DFT results

According to r²SCAN+rVV10 with HSE06 band edges, MoS2 (0001) (P63/mmc) on an AlP (110) (F-43m) substrate has a VBO (MoS2 relative to AlP) of 0.60 eV and a CBO (MoS2 relative to AlP) of -0.22 eV.

At the r²SCAN+rVV10 with dielectric-dependent hybrid r²SCAN band edges level, AlInAs2 (100) (P-4m2) [zincblende (110)] on a CuI (110) (F-43m) substrate (remark: not checked against measurements) shows a VBO (AlInAs2 relative to CuI) of 0.30 eV and a CBO (AlInAs2 relative to CuI) of -1.05 eV.